Within Meep, on r2SCAN+rVV10, SbSn4Te7 (space group P-3m1) is found to have a wire-grid extinction ratio (ER) at λ = 248 nm of 17.0 dB and a TM transmittance of the wire-grid polarizer at 248 nm of 44 %.
barium cuprate (BaCuO2) (space group Cmcm) was studied in Meep, on r2SCAN with the gap of HSE06, where its wire-grid extinction ratio (ER) at λ = 248 nm equals 5.8 dB and its TM transmittance of the wire-grid polarizer at 248 nm equals 58 %.